Computed values

Task: estimate the r²SCAN result for Ru5CoSc6 (space group Immm).
Answer: maximum local magnetic moment 1.31 μB, μ0M 0.00 T, magnitude of the spin polarization at the Fermi level 0.00 % and energy by which FM order is favored over the best competing order -20 meV per magnetic atom

Task: estimate the r²SCAN result for Al2GaCo (space group Cmcm).
Answer: maximum local magnetic moment 0.59 μB, μ0M 0.00 T, magnitude of the spin polarization at the Fermi level 0.00 % and energy by which FM order is favored over the best competing order -11 meV per magnetic atom

Task: estimate the HSE result for V2BiGdO8 (space group I-4m2) (remark: the magnetic order is undecided).
Answer: maximum local magnetic moment 6.90 μB, μ0M 0.49 T and energy by which FM order is favored over the best competing order 0.0 meV per magnetic atom

Q: What does r²SCAN give for La2CrRuO6 (space group P21/c)?
A: The maximum local magnetic moment is 2.33 μB, the μ0M is 0.19 T and the energy by which FM order is favored over the best competing order is -27.4 meV per magnetic atom.